{"formula": "Mn2MgBr6", "sg": "#12", "xc": "r²SCAN+U+rVV10", "B0 [GPa]": 22}
{"formula": "NbPtSe4", "sg": "Cm", "xc": "r²SCAN+rVV10", "real part of the relative permittivity at 633 nm": 8.9, "Im(ε) at 633 nm": 10}